First-principles data

C6H9ClN2 (P-1) by r²SCAN+rVV10 => formation energy -0.10 eV atom⁻¹
L21 Au2MnIn by DFT (r2SCAN) => formation energy -0.25 eV atom⁻¹